Task: estimate the r2SCAN0 result for Li2LaGaO4 in I-42m.
Answer: unit cell volume (16 atoms) 181.8 Å³

Task: estimate the PET-OMat-S (machine-learned potential) result for the niobium vanadium nitride Nb2VN3 in I4/mmm.
Answer: unit cell volume (12 atoms) 126.4 Å³

Q: What does r2SCAN+U give for Cs2NaVF6 in R-3m?
A: The unit cell volume (hexagonal axes) is 1033 Å³ and the number of formula units Z is 6.

Q: What does HSE06+D3 give for MnWO4(SeO3) in P-3?
A: The unit cell volume (Z = 6) is 763.2 Å³.

Q: What does DFT (PBE) give for TiIrO4 in Cmmm?
A: The unit cell volume is 130.2 Å³ and the number of formula units Z is 2.

Q: What does r2SCAN meta-GGA give for A15 Zr3Sn in Pm-3n?
A: The unit cell volume (Z = 2) is 179.0 Å³.

Task: estimate the r2SCAN meta-GGA result for the hafnium tin oxide Hf3SnO8 in P2.
Answer: unit cell volume 145.9 Å³ and number of atoms in the cell 12

Q: What does DFT (PBE) give for V3PdCd8 intermetallic in P4/mmm (remark: not the ground state)?
A: The unit cell volume (Z = 1) is 233.0 Å³.

Task: estimate the r2SCAN meta-GGA result for K2BaS2 in P-3m1.
Answer: unit cell volume 163.9 Å³ and number of atoms in the cell 5

Task: estimate the HSE06 hybrid DFT result for Cs2TeF6 in P31c.
Answer: unit cell volume 402.7 Å³, number of atoms in the cell 18 and volume per atom 22.37 Å³

Task: estimate the PET-OMat-S (machine-learned potential) result for Ag2CoSiTe4 in I-4 (remark: not the ground state).
Answer: unit cell volume 474.5 Å³ and number of formula units Z 2

Q: What does HSEsol give for SrMg7Cd8Te8Se8 in P1?
A: The unit cell volume (32 atoms) is 981.1 Å³.

Q: What does EAM (force field) give for FeCo3Ni3 intermetallic in R3m?
A: The unit cell volume (hexagonal axes) is 232.8 Å³ and the number of formula units Z is 3.

Q: What does r2SCAN meta-GGA give for MgCd3Ga5 in Fmm2?
A: The unit cell volume is 701.8 Å³ and the number of atoms in the cell is 36.

Task: estimate the r2SCAN meta-GGA result for CaNi2Ga intermetallic in Fm-3m.
Answer: unit cell volume (Z = 4) 240.5 Å³ and volume per atom 15.03 Å³

Task: estimate the r2SCAN meta-GGA result for MoRh2 in Pnma.
Answer: unit cell volume 170.4 Å³ and number of atoms in the cell 12

Q: What does DFT-LDA give for the scandium telluride Sc2Te3 in C2/c?
A: The unit cell volume is 551.5 Å³ and the number of formula units Z is 4.

Task: estimate the SevenNet-l3i5 (machine-learned potential) result for SiCO4 in C2.
Answer: unit cell volume 336.8 Å³, number of atoms in the cell 24 and volume per atom 14.03 Å³

Task: estimate the rSCAN result for the cesium silver telluride CsAgTe in P-6m2.
Answer: unit cell volume 113.5 Å³ and number of atoms in the cell 3

Task: estimate the r2SCAN meta-GGA result for Li3La intermetallic in P4/mmm.
Answer: unit cell volume (Z = 1) 111.2 Å³

Task: estimate the r2SCAN meta-GGA result for the scandium titanium boride Sc2TiB6 in P6/mmm.
Answer: unit cell volume (Z = 1) 85.54 Å³

Q: What does r2SCAN meta-GGA give for LiPN2 in I-42d?
A: The unit cell volume (Z = 4) is 148.6 Å³.

Task: estimate the CHGNet 0.3.0 (machine-learned potential) result for beta-cristobalite SiO2 in I-42d.
Answer: unit cell volume (12 atoms) 190.2 Å³

Task: estimate the r2SCAN+U+rVV10 result for the cesium titanium oxide Cs2Ti2O5 in C2/m.
Answer: unit cell volume 318.2 Å³ and number of formula units Z 2